Calculated properties

rev-vdW-DF2 gives monoclinic NaK₂RbI₄ (P2/m) a me* of 0.30 m_e. RPBE gives SmPd2Al3 (P6/mmm) a longitudinal sound speed of 5.21 km s⁻¹, a S-wave velocity VS of 2.93 km s⁻¹ and a characteristic Debye temperature Θ of 366 K. r2SCAN with spin–orbit coupling gives negative charge carriers (e⁻) in matlockite (PbClF) a 900 K Seebeck coefficient when doped to 1e+18 carriers per cubic centimeter of -586 μV/K, a 900 K Seebeck coefficient when doped to 1e+19 carriers per cubic centimeter of -390 μV/K, a 900 K Seebeck coefficient when doped to 1e+20 carriers per cubic centimeter of -214 μV/K and a 900 K Seebeck coefficient when doped to 1e+21 carriers per cubic centimeter of -124 μV/K. HSE06 predicts that trigonal RbPtP₂O₈ (P3̄) has a calculated energy band gap of 0.07 eV.